DFT results

Calculations on electrons in Ca4BiSbS (I4mm) with r²SCAN + spin-orbit coupling (remark: The undoped crystal's own electrons and holes change the coefficient by 10 μV/K or more up to 10¹⁸ per cm³ at 900 K, and the second set's often at heavier doping and lower temperature too. Those values hang on the gap, and on giving electrons and holes the same relaxation time. r2SCAN usually makes a gap too narrow) yield a highest power factor over relaxation time (300 K) of 7.2 ×10¹⁰ W/(m K² s), a highest power factor over relaxation time (600 K) of 21 ×10¹⁰ W/(m K² s) and a highest power factor over relaxation time (900 K) of 36 ×10¹⁰ W/(m K² s).

With HSE06 + spin-orbit coupling, we obtain for electrons in Ba(ClO4)2 (Fddd) a highest power factor over relaxation time (300 K) of 15 ×10¹⁰ W/(m K² s), a highest power factor over relaxation time (600 K) of 26 ×10¹⁰ W/(m K² s) and a highest power factor over relaxation time (900 K) of 31 ×10¹⁰ W/(m K² s).

Calculations on positive charge carriers (holes) in BaAl2As2 (P21/c) with HSE06 + spin-orbit coupling yield a highest power factor over relaxation time (300 K) of 9.9 ×10¹⁰ W/(m K² s), a highest power factor over relaxation time (600 K) of 18 ×10¹⁰ W/(m K² s) and a highest power factor over relaxation time (900 K) of 25 ×10¹⁰ W/(m K² s).

With HSE06 + spin-orbit coupling, we obtain for conduction-band electrons in SnSiSe4 (P-42c) a highest power factor over relaxation time (with a coefficient of at least 100 microvolt per K, 300 K) of 2.1 ×10¹⁰ W/(m K² s).

With HSE06 + spin-orbit coupling, we obtain for conduction-band electrons in YB2C2 (P4/mbm) a highest power factor over relaxation time (300 K) of 1.2 ×10¹⁰ W/(m K² s), a highest power factor over relaxation time (600 K) of 4.5 ×10¹⁰ W/(m K² s) and a highest power factor over relaxation time (900 K) of 8.5 ×10¹⁰ W/(m K² s).

With HSE06 + spin-orbit coupling, we obtain for holes in Mg3Se2S (Cc) a highest power factor over relaxation time (300 K) of 13 ×10¹⁰ W/(m K² s), a highest power factor over relaxation time (600 K) of 26 ×10¹⁰ W/(m K² s) and a highest power factor over relaxation time (900 K) of 33 ×10¹⁰ W/(m K² s).

With r²SCAN + spin-orbit coupling, we obtain for positive charge carriers (holes) in cerium(IV) orthosilicate (I41/amd) a highest power factor over relaxation time (300 K) of 34 ×10¹⁰ W/(m K² s), a highest power factor over relaxation time (600 K) of 61 ×10¹⁰ W/(m K² s) and a highest power factor over relaxation time (900 K) of 77 ×10¹⁰ W/(m K² s).

With HSE06 + spin-orbit coupling, we obtain for positive charge carriers (holes) in rhombohedral C3S (R3m) a highest power factor over relaxation time (300 K) of 8.8 ×10¹⁰ W/(m K² s), a highest power factor over relaxation time (600 K) of 8.5 ×10¹⁰ W/(m K² s) and a highest power factor over relaxation time (900 K) of 6.9 ×10¹⁰ W/(m K² s).

Calculations on positive charge carriers (holes) in LiPN2 (I-42d) with HSE06 + spin-orbit coupling yield a highest power factor over relaxation time (300 K) of 20 ×10¹⁰ W/(m K² s), a highest power factor over relaxation time (600 K) of 55 ×10¹⁰ W/(m K² s) and a highest power factor over relaxation time (900 K) of 73 ×10¹⁰ W/(m K² s).

Calculations on conduction-band electrons in Rb2Pd3S4 (Fmmm) with HSE06 + spin-orbit coupling yield a highest power factor over relaxation time (300 K) of 21 ×10¹⁰ W/(m K² s), a highest power factor over relaxation time (600 K) of 40 ×10¹⁰ W/(m K² s) and a highest power factor over relaxation time (900 K) of 46 ×10¹⁰ W/(m K² s).

Calculations on conduction-band electrons in HfTiSe4 (P2/m) with HSE06 + spin-orbit coupling yield a highest power factor over relaxation time (with a coefficient of at least 100 microvolt per K, 300 K) of 22 ×10¹⁰ W/(m K² s).

With r²SCAN + spin-orbit coupling, we obtain for electrons in Mo2Se3S (P3m1) (remark: The undoped crystal's own electrons and holes change the coefficient by 10 μV/K or more up to 10¹⁹ per cm³ at 900 K, and the second set's often at heavier doping and lower temperature too. Those values hang on the gap, and on giving electrons and holes the same relaxation time. r2SCAN usually makes a gap too narrow. HSE06 gives these bands a gap of 1.19 eV) a highest power factor over relaxation time (with a coefficient of at least 100 microvolt per K, 300 K) of 15 ×10¹⁰ W/(m K² s).

Calculations on conduction-band electrons in BaAgSeF (P4/nmm) with r²SCAN + spin-orbit coupling yield a highest power factor over relaxation time (300 K) of 2.3 ×10¹⁰ W/(m K² s), a highest power factor over relaxation time (600 K) of 6.1 ×10¹⁰ W/(m K² s) and a highest power factor over relaxation time (900 K) of 10 ×10¹⁰ W/(m K² s).

With r²SCAN + spin-orbit coupling, we obtain for positive charge carriers (holes) in Cd2OS (Cm) (remark: The undoped crystal's own electrons and holes change the coefficient by 10 μV/K or more up to 10¹⁸ per cm³ at 600 K and up to 10¹⁹ at 900 K, and the second set's often at heavier doping and lower temperature too. Those values, of which some even have their sign reversed, hang on the gap, and on giving electrons and holes the same relaxation time. r2SCAN usually makes a gap too narrow. HSE06 gives these bands a gap of 1.19 eV) a highest power factor over relaxation time (300 K) of 13 ×10¹⁰ W/(m K² s), a highest power factor over relaxation time (600 K) of 25 ×10¹⁰ W/(m K² s) and a highest power factor over relaxation time (900 K) of 35 ×10¹⁰ W/(m K² s).

Calculations on positive charge carriers (holes) in Sr2Al2GeO7 (P21) with r²SCAN + spin-orbit coupling (remark: The holes are so heavy that they may hop rather than move in bands, which the calculation assumes) yield a highest power factor over relaxation time (300 K) of 7.6 ×10¹⁰ W/(m K² s), a highest power factor over relaxation time (600 K) of 8.5 ×10¹⁰ W/(m K² s) and a highest power factor over relaxation time (900 K) of 8.3 ×10¹⁰ W/(m K² s).

With HSE06 + spin-orbit coupling, we obtain for electrons in K2Na4Be2O5 (P42/mnm) a highest power factor over relaxation time (300 K) of 2.8 ×10¹⁰ W/(m K² s), a highest power factor over relaxation time (600 K) of 7.8 ×10¹⁰ W/(m K² s) and a highest power factor over relaxation time (900 K) of 14 ×10¹⁰ W/(m K² s).